hcp cadmium metal was studied in r2SCAN meta-GGA (remark: metallic, and in good metals electrons carry most of the heat), where its κel at 300 K from the Wiedemann–Franz relation equals 55 W m-1 K-1, its bulk/shear modulus ratio equals 2.06, its vl equals 3.05 km/s, its shear-wave speed cs equals 1.66 km/s, its Debye velocity equals 1.85 km/s, its Debye temperature TD equals 196 K and its minimum phonon thermal conductivity equals 0.45 W m-1 K-1. Measurements on Cd (P63/mmc) find a longitudinal speed of sound of 2800 m/s (typical value), a transverse speed of sound of 1.5 km/s (293 K, isotropic solid) and a Debye temperature of 209 K (A3).